Q: What does r²SCAN-L give for CdSb-type ZnAs?
A: The heat of formation is -0.17 eV/atom.

Task: estimate the r2SCAN result for Ra2ScAmO6 [Fm-3m].
Answer: heat of formation -3.14 eV/atom

Task: estimate the r²SCAN+D4 result for rock-salt LaSb [Fm-3m].
Answer: heat of formation -1.53 eV/atom
Experimentally, LaSb (Fm-3m) has a formation enthalpy of -70.8 kcal/mol (NaCl type).

Q: What does BLYP give for La6Pt2Au [P-31m]?
A: The heat of formation is -0.82 eV/atom.

Q: What does r2SCAN give for Rh2IrZn8 [Immm]?
A: The heat of formation is -0.31 eV/atom.

Q: What does PBEsol give for HfCr3C2N2 [C2/m]?
A: The heat of formation is -0.44 eV/atom.

Q: What does r²SCAN-L give for NaSmP2S6 [P2_1/c]?
A: The heat of formation is -1.04 eV/atom.

Q: What does r²SCAN+rVV10 give for C4H6ClNO6S2 [P2_12_12_1]?
A: The heat of formation is -0.57 eV/atom.

Q: What does r2SCAN give for CoRh2 [P4/nmm]?
A: The heat of formation is 0.03 eV/atom.

Q: What does HSE06 give for AlGa2B6 [R-3m]?
A: The heat of formation is 0.25 eV/atom.

Q: What does PBEsol+D3 give for AuInSTe [I2_12_12_1] (remark: doubtful: it includes the strain energy of another functional's geometry)?
A: The heat of formation is -0.21 eV/atom.

Q: What does r2SCAN give for Li2MgF4 [Cmmm]?
A: The heat of formation is -3.43 eV/atom.

Q: What does r2SCAN give for CaRu2Se5 [P-1]?
A: The heat of formation is -0.80 eV/atom.

Q: What does rev-vdW-DF2 give for Nb2Rh2InSb [I-42d] (remark: doubtful: it includes the strain energy of another functional's geometry)?
A: The heat of formation is -0.33 eV/atom.

Q: What does r²SCAN+rVV10 give for Tb5Sb3 [P63/mcm]?
A: The heat of formation is -1.14 eV/atom.

Task: estimate the MS2 result for ordered Rb0.5Li0.5CuBr2 [I222] (remark: doubtful: it includes the strain energy of another functional's geometry).
Answer: heat of formation -1.01 eV/atom